{"formula": "tetragonal EuZnSbF", "sg": "P4/nmm, no. 129", "xc": "r2SCAN", "europium 5d occupation number per atom": 1.1, "europium 5d band centre (filled states only, valence band top at zero) [eV]": -5.51, "europium 4f occupation number per atom": 7.0, "europium 4f band centre (filled states only, valence band top at zero) [eV]": -0.10, "zinc 3d occupation number per atom": 10, "zinc 3d band centre (filled states only, valence band top at zero) [eV]": -8.13}
{"formula": "monoclinic Sc2MnGe2", "sg": "C2/m, no. 12", "xc": "r2SCAN", "scandium 3d occupation number per atom": 1.9, "E_F-referenced center of mass of the occupied Sc 3d partial DOS [eV]": -1.97, "manganese 3d occupation number per atom": 5.7, "E_F-referenced center of mass of the occupied Mn 3d partial DOS [eV]": -3.04, "germanium 4s occupation number per atom": 1.4, "E_F-referenced center of mass of the occupied Ge 4s partial DOS [eV]": -9.27}
{"formula": "tetragonal ScHfGa6", "sg": "P4/mmm, no. 123", "xc": "r2SCAN", "gallium 4p occupation number per atom": 2.0, "E_F-referenced center of mass of the occupied Ga 4p partial DOS [eV]": -4.20}
{"formula": "monoclinic NaTl2PuCl6", "sg": "P2_1/c, no. 14", "xc": "r²SCAN+U", "chlorine 3p occupation number per atom": 5.4, "chlorine 3p band centre (filled states only, valence band top at zero) [eV]": -2.69}
{"formula": "trigonal TlSb(SO4)2", "sg": "P-3, no. 147", "xc": "r2SCAN", "antimony 5p occupation number per atom": 1.2, "antimony 5p band centre (filled states only, valence band top at zero) [eV]": -6.19, "sulfur 3p occupation number per atom": 1.2, "sulfur 3p band centre (filled states only, valence band top at zero) [eV]": -6.72, "oxygen 2p occupation number per atom": 4.9, "oxygen 2p band centre (filled states only, valence band top at zero) [eV]": -3.58}
{"formula": "tetragonal Pd7SnSb2Te2", "sg": "I4/mmm, no. 139", "xc": "r2SCAN", "antimony 5s occupation number per atom": 1.7, "E_F-referenced center of mass of the occupied Sb 5s partial DOS [eV]": -9.75, "antimony 5p occupation number per atom": 3.2, "E_F-referenced center of mass of the occupied Sb 5p partial DOS [eV]": -3.40, "tellurium 5s occupation number per atom": 1.8, "E_F-referenced center of mass of the occupied Te 5s partial DOS [eV]": -11.62}
{"formula": "monoclinic NbNi2TeSe2", "sg": "P2_1/m, no. 11", "xc": "r²SCAN+rVV10", "tellurium 5p occupation number per atom": 4.2, "E_F-referenced center of mass of the occupied Te 5p partial DOS [eV]": -3.29, "selenium 4p occupation number per atom": 4.4, "E_F-referenced center of mass of the occupied Se 4p partial DOS [eV]": -3.98}
{"formula": "tetragonal PdAuAl4", "sg": "P4/mmm, no. 123", "xc": "r2SCAN", "palladium 4d occupation number per atom": 9.3, "E_F-referenced center of mass of the occupied Pd 4d partial DOS [eV]": -4.36, "gold 5d occupation number per atom": 9.5, "E_F-referenced center of mass of the occupied Au 5d partial DOS [eV]": -6.19, "aluminum 3p occupation number per atom": 2.1, "E_F-referenced center of mass of the occupied Al 3p partial DOS [eV]": -3.56}